Computed values

With r2SCAN and HSE06, we obtain for Ca<sub>7</sub>CuPt<sub>2</sub>O<sub>12</sub> (space group C2) a static dielectric constant of 14.2.
Calculations on Ba<sub>2</sub>Sc<sub>2</sub>O<sub>5</sub> (space group C2/m) (on the lattice of Ba2In2O5) with DFT (r2SCAN) yield a static dielectric constant of 17.9.
With DFT (LDA), we obtain for sillenite Bi<sub>12</sub>GeO<sub>20</sub> a static dielectric constant of 31.6. As measured, it has a static permittivity of 38 (constant strain).
Calculations on lithium orthoborate (Li<sub>3</sub>BO<sub>3</sub>) (space group P2<sub>1</sub>/c) with DFT (r2SCAN) yield a static dielectric constant of 6.7. When Li3BO3 (P21/c) is measured, the static permittivity is 5 (ceramic, approximate value, microwave frequency).
Calculations on Mg<sub>4</sub>Nb<sub>2</sub>O<sub>9</sub> (space group P-3c1) with DFT (LDA) yield a static dielectric constant of 13.2. Experiment gives Mg4Nb2O9 (P-3c1) a static permittivity of 11 (ceramic, at microwave frequency).
Calculations on Ag<sub>2</sub>HgSiTe<sub>3</sub>Se (space group Cm) with r2SCAN and r2SCAN+rVV10 yield a static dielectric constant of 14.4.
Calculations on AgPtPS<sub>2</sub> (space group Cmc2<sub>1</sub>) with DFT (r2SCAN) yield a static dielectric constant of 17.0.
Calculations on w-boron nitride (space group P6<sub>3</sub>mc) with DFT (r2SCAN) yield a static dielectric constant of 6.9. As measured, BN (hexagonal, P63/mmc) has a static permittivity of 4.15 (ceramic, 298 K, hot-pressed, 100 Hz to 100 MHz).
Calculations on ZnCdSSe (space group Cm) with DFT (r2SCAN) yield a static dielectric constant of 9.3.
Calculations on RbKS (space group Pnma) with r2SCAN and r2SCAN+rVV10 yield a static dielectric constant of 7.6.
With r2SCAN+U, we obtain for cubic Sr2CoTaO6 (space group Fm-3m) a static dielectric constant of 20.2.
Calculations on TiTaO3N (space group P21/c) with r2SCANh yield a static dielectric constant of 26.0.
With r2SCAN and r2SCAN+rVV10, we obtain for Tl<sub>2</sub>Nb<sub>3</sub>Br<sub>9</sub> (space group C2/m) a static dielectric constant of 9.7.
Calculations on nickel oxide (NiO) (space group Fm-3m) with PBE+D3 (remark: D3 may have made this false) yield a static dielectric constant of 27.0. Experimentally, it has a static permittivity of 11.9 (cubic).
Calculations on pyrite-type GeN<sub>2</sub> (+1% biaxial strain in the (001) plane) with DFT (r2SCAN) yield a static dielectric constant of 15.4.
Calculations on Ba<sub>2</sub>ZnBiP (space group P2<sub>1</sub>/m) with r2SCAN and r2SCAN+rVV10 yield a static dielectric constant of 19.1.